{"compound": "monoclinic Fe2TaTe3", "space_group": "P21/m", "method": "r2SCAN+rVV10", "field gradient Vzz (Ta) [×10²¹ V/m²]": -17.2, "field gradient's asymmetry (Ta)": 0.01, "quadrupole coupling size (Ta) [MHz]": 1320, "highest NQR line (Ta) [MHz]": 283}
{"compound": "YbHfRh2", "space_group": "P4/mmm", "method": "DFT-r2SCAN", "field gradient Vzz (Hf) [×10²¹ V/m²]": 0.43, "field gradient's asymmetry (Hf)": 0.00, "quadrupole coupling size (Hf) [MHz]": 34.8, "highest NQR line (Hf) [MHz]": 7.45, "field gradient Vzz (Rh) [×10²¹ V/m²]": 0.36, "field gradient's asymmetry (Rh)": 0.00}